Computed values

r2SCAN run on Sc4As2SbSe (#10), +3.6% biaxial strain in the (001) plane finished: maximum first-shell As–neighbour separation r_max = 2.805 angstrom, out-of-plane strain ε⊥ for the (001) orientation = -2.721 %